Computed values

When CSe2 in P-3m1 is calculated with HISS+SOC (remark: doubtful: it includes the strain energy of another functional's geometry), the relative energy E_rel (reference: P42/mnm structure) is 997.9 meV/atom.